Computed values

* As2 S5 Si1 (#14): DFT-r2SCAN average volume per atom 25.9 Å3/atom
* Ag2 Ba1 Ga1 (#194): DFT-r2SCAN luminous transmittance T_lum for a 10 nm thin film 46 %, spectral width of the hyperbolic regime 0.00 eV, absorptive part ε2 of the interband dielectric function averaged from 800 to 2500 nm 25
* PtCuZn4 (C2/m): DFT-r2SCAN spectral width of the hyperbolic regime 0.00 eV, absorptive part ε2 of the interband dielectric function averaged from 800 to 2500 nm 36
* thenardite-type Cd₂SiO₄: DFT-r2SCAN computed band gap 2.18 eV
* Bi1 Mo1 Ti2 (#123), neutral Mo antisite on the Ti site (Mo_Ti), 32-atom cell, from the pure elements: MACE-MPA-0 (machine-learned potential) defect formation energy 0.81 eV
* As1 S3 Sc1 (#62), native S interstitial (Sᵢ): r²SCAN+rVV10 with HSE06 band edges (remark: further charges may be stable) 0–0 transition energy for hole capture starting from charge state +1 0.83 eV, Franck-Condon shift dFC for capture of a hole by a center of charge +1 0.70 eV, average vibrational quantum for hole capture by a center of charge +1 11 meV, Huang–Rhys factor (lower bound) for hole capture in the +1 charge state 61.7, classical nonradiative hole-trapping barrier (defect charge +1 before capture) 0.01 eV
* O12 P3 Sn1 Ti1 Zn1 (#161): r²SCAN+U average volume per atom 12.6 Å3/atom
* In1 Mg1 S4 Y1 (#74): DFT-r2SCAN average vibrational frequency of the yttrium atoms 148 1/cm, average vibrational frequency of the magnesium atoms 209 1/cm, average vibrational frequency of the indium atoms 124 1/cm, average vibrational frequency of the sulfur atoms 232 1/cm
* Sr2Sn2N (P21/m): r²SCAN+rVV10 C11 104 GPa, C12 25.2 GPa, C13 29.6 GPa, C22 95.6 GPa, C23 20.0 GPa, C33 64.4 GPa
* Ca2 O12 Ra3 Sr1 W2 (#146): DFT-r2SCAN hull distance 18 meV/atom, atomization energy per atom 6.03 eV atom⁻¹, mass per unit volume 7.76 g/cm^3, heat of formation with spin-orbit effects included -3.002 eV atom⁻¹
* Na2 O7 P2 Pd1 (#15), N atom occupying an O lattice site (N_O), site 4e at 0 0.53 0.25: r²SCAN with HSE06 band edges (remark: further charges may be stable) zero-phonon energy for electron capture at a centre of charge 0 1.86 eV, Franck–Condon shift for electron capture at charge 0 0.77 eV, average vibrational quantum for electron capture by a centre of charge 0 86 meV, lower bound on the electron–phonon coupling strength (Huang–Rhys S) for electron capture at defect charge 0 9.0, classical barrier for nonradiative electron capture in the 0 charge state 0.38 eV, photoluminescence peak energy for radiative recombination of a conduction-band electron with the defect in charge state 0 1.09 eV
* N2 Sr1 Zr1 (#129): DFT-r2SCAN computed min. direct gap 1.70 eV